* tetragonal CaY2Pt2 (space group P4/mbm, tetragonal): DFT (r2SCAN) enthalpy of formation -1.05 eV/atom
* trigonal Mg2GeS4 (space group P-3m1, trigonal): DFT (r2SCAN) enthalpy of formation -1.15 eV/atom